{"compound": "cubic Ge (100)/cubic Si (100) heterostructure, fit 2", "method": "r²SCAN+rVV10 with dielectric-dependent hybrid r²SCAN band edges", "remark": "this method missed its lab check", "conduction band offset (Ge relative to Si) [eV]": 0.24, "experiment": "the interface of Si with Ge: conduction band offset = 0.15 eV (in size, electron affinity difference from n-n heterojunction barriers, current density)"}
{"compound": "F-43m CdSe(110) on F-43m CdS(110)", "method": "r²SCAN+rVV10 with dielectric-dependent hybrid r²SCAN band edges", "remark": "this method missed its lab check", "conduction band offset (CdSe relative to CdS) [eV]": -0.18}